Calculated properties

formula; space group; system; theory; result
scheelite-type potassium pertechnetate; -; (101) surface plane, outermost layer K, subsurface O; r²SCAN; outward relaxation of surface K atoms relative to the slab center -0.23 Å
La1 Sc1 Si1; I4/mmm, #139; (001) surface plane, outermost layer La, subsurface Si; r²SCAN; outward relaxation of surface La atoms relative to the slab center -0.10 Å